{"compound": "Sr₀.₅Pb₀.₅TiO₃–AgTaO₃ heterointerface (substrate: AgTaO₃(001))", "method": "a dielectric-dependent hybrid + SOC", "remark": "this method failed a lab check: barrier for electrons", "conduction band lineup (AgTaO₃ measured from Sr₀.₅Pb₀.₅TiO₃) [eV]": 0.224}